r²SCAN run on La2Ni2SbP (#187) finished: computed band gap with spin-orbit coupling = 0.00 eV
HSE06 run on PtAlO2 (#194) finished: computed band gap with spin-orbit coupling = 0.00 eV
r²SCAN run on Ca2Os2Ge2C (#12) finished: computed band gap with spin-orbit coupling = 0.00 eV
r2SCAN+rVV10 run on Tl2CuSnCl6 (#225) finished: computed band gap with spin-orbit coupling = 0.00 eV
r²SCAN run on Sc6Sn2P (P-62m) finished: computed band gap with spin-orbit coupling = 0.00 eV
HSE06 run on LuPbH (#187) finished: computed band gap with spin-orbit coupling = 0.00 eV
HSE06 run on Mg2Ge0.886Si0.114 (#225), randomly mixed alloy finished: computed band gap with spin-orbit coupling = 0.46 eV, least direct gap at the points calculated = 1.83 eV, computed gap bowing = 0.02 eV
r²SCAN run on Y4GaSb (#15) finished: computed band gap with spin-orbit coupling = 0.00 eV
r²SCAN run on Ta4AlC2S (#187) finished: computed band gap with spin-orbit coupling = 0.00 eV
HSE06 run on Co2GeTa4Se12 (#12) finished: computed band gap with spin-orbit coupling = 0.00 eV
HSE06 run on Cu2ZnSn0.125Ge0.875S4 (I-4), random alloy finished: computed band gap with spin-orbit coupling = 1.80 eV, computed gap bowing = 0.24 eV
r²SCAN run on HfZrPt (#69) finished: computed band gap with spin-orbit coupling = 0.00 eV